## Rb₂TlRuCl₆ (I4/m)
r²SCAN+rVV10 results
shortest Ru–Cl bond length: 2.35 angstrom
shortest Tl–Cl bond length: 2.99 angstrom
shortest Rb–Cl bond length: 3.33 angstrom

## MgAl₂S₄ (Pnma), Mg on the Al site (MgAl), 4a (0, 0, 0), allowed μ_i giving the lowest defect ΔH_f
r²SCAN with HSE06 band edges results
remark: further charges may be stable
formation energy at the VBM for charge state 0: 1.09 eV
formation energy at the VBM for charge state -1: 1.86 eV